crystal  symmetry  system  method  (0/1+) CTL above the VBM [eV]  donor ionization energy (0/1+) [eV]
Mg3HgS4  P-43m  Al on Mg's site  DD-RSH-CAM  3.76  0.04